* Ni-Au-Al compound Ni2AuAl (space group P4/mmm, No. 123), with the lattice vectors of Ni2AuGa: r2SCAN mean nearest-neighbor separation 2.609 Å, average distance from the Al site to its 12 nearest neighbors 2.636 Å
* CdZrN2 (space group I41/amd), on the lattice of MgZrN2: PBEsol mean nearest-neighbor separation 2.146 Å, average distance from the Cd site to its 6 nearest neighbors 2.303 Å